## Sn₄SiGe₅ (No. 44)
GFN1-xTB (tight binding) results
conventional cell volume: 544.3 Å³
number of formula units Z: 2

## LiH₄WNS₄ (No. 82)
SCAN+rVV10 results
conventional cell volume: 366.6 Å³
number of atoms in the cell: 22